Simulation summary

LaRu$_2$Ga$_3$ [Cmcm, No. 63] was studied in r²SCAN, where its real part of the dielectric function at 633 nm equals -5.4 and its optical dielectric constant (imaginary part, 633 nm) equals 15.
Within r2SCAN+rVV10 with HSE06 band edges, the Zr$_{i}$ defect in Cu$_2$ZrTe$_3$ [C2/m, No. 12] (in the growth limit that most favours this defect) (remark: further charges may be stable) is found to have a defect formation energy at the valence band maximum (q = +3) of 2.09 eV and a defect formation energy at the valence band maximum (q = +2) of 2.31 eV.
Nb$_2$Pb [I4/mmm, No. 139] was studied in HSE06, where its ΔH$_f$ equals 0.04 eV/atom.
Within r²SCAN, NbNi5Cu2 [I4/mmm] is found to have a √⟨v_F²⟩ of 3.30 10⁵ m/s, a plasma energy along the a direction of 2.75 eV, a plasma frequency ω$_p$ along b of 2.75 eV and a plasma frequency along the c axis of 3.60 eV.
ordered In$_{0.75}$Ga$_{0.25}$Sb [R3m, No. 160] was studied in PBEsol, where its incompressibility equals 44 GPa.
Y$_4$HfIn$_5$ [P4/mmm, No. 123] was studied in r²SCAN, where its density of states at the Fermi energy equals 0.44 per eV per atom.
Within PBEsol+DMFT, Sc$_4$TaTiCo$_6$ [I4/mmm, No. 139] is found to have a largest screened d-shell local moment in the paramagnetic phase of 0.389 μB, a largest instantaneous d-shell magnetic moment of 1.602 μB and a quasiparticle mass enhancement 1/Z of 1.625.
Within r2SCAN+D3(BJ), the Cu$_{S}^{×}$ defect (next to 3 Cu and 1 Zr) in a sheet of Cu$_2$ZrS$_3$ (supercell of 36 atoms) (remark: doubtful) is found to have an electron affinity χ of 4.34 eV.